{"formula": "tetragonal PbGeTe4", "sg": "I422", "xc": "optB86b-vdW", "remark": "doubtful: it includes the strain energy of another functional's geometry", "formation energy referenced to the I4/mcm phases of PbTe2 and GeTe2 [meV atom⁻¹]": 28.99}